compound & symmetry & theory & optical absorption per unit volume of a small spherical particle in water between 400 and 700 nm [μm²/μm³] & optical absorption per unit volume of a small spherical particle in water between 700 and 1350 nm [μm²/μm³] \\
\hline
Y3Ir2PtZn3 & P-62m & r2SCAN & 15 & 4.1 \\